At the r2SCAN+rVV10 level, K2CdUTe4 [P2/m] shows a density of states at the Fermi level with spin-orbit coupling of 0.31 per eV per atom.
According to r2SCAN, Ca2PdAu3Al2 [P3m1] has an average volume per atom of 21 Å³/atom.
At the r2SCAN+U level, VO(H<sub>2</sub>PO<sub>4</sub>)<sub>2</sub> [P4/ncc] shows a density of states effective mass for electrons of 10 m_e, an effective density of states at the conduction band edge at 300 K of 8.1e+20 cm^-3, an energy separation to the next conduction band of the same spin of 0.00 eV, a hole DOS effective mass of 26 m_e, an effective density of states at the valence band edge at 300 K of 3.3e+21 cm^-3 and an energy offset ΔE to the next same-spin valence band of 0.00 eV.
At the N12-SX level, BaMg3 [P63/mmc] shows a mean density of states in a window of roughly ±0.2 eV centred on E<sub>F</sub> of 0.701 states/eV per atom.
At the a learned potential level, non-crystalline Al<sub>0.32</sub>Si<sub>0.32</sub>Ta<sub>0.22</sub>Y<sub>0.14</sub>O<sub>1.88</sub> shows a density of 4.160 g/cm³, a number density (ρ<sub>N</sub>) of 72.191 atoms/nm³ and a mean cation coordination number of 4.781.
At the HSE06 level, BaSrLaWO<sub>6</sub> [P-1] shows a maximum absolute local magnetic moment on W (atomic-sphere integration) of 0.42 μ_B.
According to r2SCAN+rVV10, BaPdBi3 [Pmn21] has a Bader volume averaged over Ba sites of 27.7 Å³, a Bader volume averaged over Pd sites of 23.2 Å³ and a Bader volume averaged over Bi sites of 34.2 Å³.
According to r2SCAN+rVV10, the (001) surface of Cd4AsP3 [P21] has an E<sub>vac</sub> − E<sub>VBM</sub> of 4.7 eV.
At the DD-RSH-CAM level, aluminum on the lead site in BaPbF<sub>6</sub> [R-3] (remark: further charges may be stable) shows a (0/-) defect level above the top of the valence band of 4.00 eV and a (0/-) defect level below the bottom of the conduction band of 4.47 eV.
At the r2SCAN level, the Mn<sub>5</sub>Si (010) surface [Cmmm] (terminated by 2 Mn, with 2 Mn and Si beneath and, on the other side, Mn-terminated, with Si beneath) shows a mean specific surface energy of 1.77 J m⁻² and a half the trace of the mean surface stress tensor (tensile positive) of 0.8 N/m.
At the r2SCAN level, K<sub>4</sub>Nb<sub>8</sub>SiO<sub>18</sub>(PO<sub>4</sub>)<sub>4</sub> [P-4m2] shows an energy above the ground-state hull of 0.0 meV atom⁻¹, an energy of cohesion of 6.09 eV/atom and a density of 3.67 g/cm³.
According to r2SCAN+rVV10, the CsSnSe<sub>3</sub> (010) surface [P-1] (Cs-terminated, with Se beneath) has a surface relaxation Δz of the outer Cs atoms (relative to the slab center, outward positive) of -0.02 Å.